| formula | space group | system | theory | remark | result |
|---|---|---|---|---|---|
| Na2GeBrCl3 | No. 38 | - | revTPSS | - | volume 25.7 Å³ per atom |
| C21H30CuF6Sb | No. 146 | - | r2SCAN+rVV10 | - | mean Bader basin volume (Cu) 12.4 Å³; mean Bader basin volume (C) 8.5 Å³; mean Bader basin volume (Sb) 8.2 Å³; mean Bader basin volume (H) 6.4 Å³; mean Bader basin volume (F) 16.4 Å³ |
| Ta4MoSe9S | No. 160 | - | r2SCAN+rVV10 | - | plasma frequency 1.99 eV; rms Fermi velocity 2.89 ×10⁵ m/s; resistivity times mean free path 37.8 ×10⁻¹⁶ Ω m²; lowest plasma frequency 0.15 eV; highest plasma frequency 2.43 eV; resistivity times mean free path along best axis 25.3 ×10⁻¹⁶ Ω m² |
| Mg6TiO8 | No. 225 | - | HSE06 hybrid DFT | - | theoretical band gap 5.47 eV |
| Ba2TeSe2 | No. 139 | Se-site Br | HSE06 hybrid DFT | further charges may be stable | transition level above valence band (+1/-1) 1.31 eV; transition level below conduction band (+1/-1) 0.66 eV |
| Sc6Ru5Sb | No. 71 | ruthenium-99 Mössbauer spectra | r2SCAN meta-GGA | - | mean isomer shift against Ru metal -0.15 mm/s |
| GdPt2 | No. 227 | - | DFT (PBEsol) | - | current weighted mean free path at 300 K 6.9 nm; currents spin polarisation towards the majority 4 % |
| TbP | Fm-3m | - | r2SCAN meta-GGA | - | states at the Fermi level 0.082 per eV per atom |
| Pd2InSi | No. 14 | - | r2SCAN meta-GGA | - | colour CIELAB (L*) 79; colour CIELAB (a*) 3; colour CIELAB (b*) 2; colour CIELAB (C*) 3 |
| Ca2Ga2O2Se3 | No. 164 | - | r2SCAN+rVV10 shifted to the HSE06 gap | - | refractive index at long wavelengths 2.29; electronic permittivity 5.25; refractive index at 589 nm 2.40; birefringence at long wavelengths 0.150; birefringence at 589 nm 0.175; onset of direct absorption at 1 per μm 2.97 eV |
| SrNiIrAl5 | No. 44 | - | r2SCAN meta-GGA | - | bulk modulus 80 GPa |
| NaScV2O7 | C2 | - | r2SCAN meta-GGA | - | field gradient Vzz (Na) 1.50 ×10²¹ V/m²; field gradient's asymmetry (Na) 0.44; quadrupole coupling size (Na) 3.76 MHz; highest NQR line (Na) 1.94 MHz; field gradient Vzz (Sc) 1.34 ×10²¹ V/m²; field gradient's asymmetry (Sc) 0.88 |
| Ba2Pd6BiTe | No. 12 | - | r2SCAN+rVV10 | - | electrons per atom (filled shells, Ba 5p) 6.0; band centre from the Fermi level (filled shells, Ba 5p) -13.74 eV; electrons per atom (filled shells, Pd 4d) 9.5; band centre from the Fermi level (filled shells, Pd 4d) -2.75 eV; electrons per atom (filled shells, Bi 6s) 1.6; band centre from the Fermi level (filled shells, Bi 6s) -11.70 eV |
| CoRuP | P4/nmm | - | r2SCAN meta-GGA | - | plasma frequency 2.52 eV; rms Fermi velocity 3.09 ×10⁵ m/s; resistivity times mean free path 28.8 ×10⁻¹⁶ Ω m²; lowest plasma frequency 2.44 eV; highest plasma frequency 2.67 eV; resistivity times mean free path along best axis 26.8 ×10⁻¹⁶ Ω m² |
| (10-14)-oriented calcite-type VBO3 surface | - | O-terminated, with VBO beneath | r2SCAN+U | - | surface energy 1.04 J/m² |
| La2Rh3C2 | P1 | - | r2SCAN meta-GGA | - | density 8.60 g/cm³; energy above competing phases 67 meV/atom; cohesive energy 6.13 eV/atom; states at Fermi level 0.30 per eV per atom |